crystal	symmetry	method	result
PuRu₂Si₂	I4/mmm, #139	DFT (r2SCAN)	cell volume V (10 atoms) 168.6 Å³; volume per atom 16.86 Å³
Li₂AgSn	F4̄3m, #216	vdW-DF2	conventional cell volume (Z = 4) 313.4 Å³; volume per atom 19.58 Å³
Zn₂Si₂P₂SbAs	C2, #5	r2SCAN-L	cell volume V 344.6 Å³; number of formula units Z 2
BaAu₃Si	R3m, #160	AM05	unit cell volume (hexagonal axes, Z = 3) 340.7 Å³; volume per atom 22.72 Å³
ordered In₀.₅Ga₀.₅Se	P3̄m1, #164	PBE+D3(BJ)	conventional cell volume (8 atoms) 215.5 Å³
ZnPt₂In	Pmm2, #25	MACE-MPA-0 (machine-learned potential)	unit cell volume (Z = 1) 66.01 Å³
NbFeNiSi₂	I4̄m2, #119	optPBE-vdW	unit cell volume 131.6 Å³; number of formula units Z 2
KLi4Br5	P21	DFT (r2SCAN)	unit-cell volume 566.4 Å³; number of formula units Z 2; volume per atom 28.32 Å³